DFT results

According to r2SCAN, Li$_{3}$Mn$_{2}$NpS$_{6}$ (C2/m, No. 12) has a unit-cell volume (24 atoms) of 433.9 Å³ and a volume per atom of 18.08 Å³.
According to r2SCAN+rVV10, Hg$_{3}$SeS$_{3}$ (P$\bar{1}$, No. 2) has a unit cell volume (14 atoms) of 351.3 Å³.